DFT results

| compound | space group | functional | result |
|---|---|---|---|
| Ba5O4(O2) | Cm, #8 | a learned potential, harmonic, on a structure that the potential relaxed and DFT didn't | upper-to-lower edge frequency ratio of the lowest phonon band gap (machine-learning potential, 1 if no gap) 2.16; vibrational zero-point energy calculated with a machine learning force field 37.4 meV atom⁻¹; S_vib (298 K, MLIP) 362 J/(mol K) |
| LiIO3 | P6_3, #173 | GGA-PBEsol | absolute entropy at 298.15 K 107.55 J/(mol K) |
| SmCd2 | P6/mmm, #191 | PBEsol, harmonic | ratio of upper to lower edge frequency of the lowest phonon band gap (PBEsol, 1 if no gap) 1; PBEsol zero-point energy 17.5 meV atom⁻¹; vibrational entropy at 298 K (PBEsol) 139.8 J/(mol K) |
| Na2AuP | Cmcm, #63 | PBEsol, harmonic | ratio of upper to lower edge frequency of the lowest phonon band gap (PBEsol, 1 if no gap) 1.03; PBEsol zero-point energy 27.8 meV atom⁻¹; vibrational entropy at 298 K (PBEsol) 152.4 J/(mol K); harmonic Cv(298 K) from PBEsol 94.4 J/(mol K) |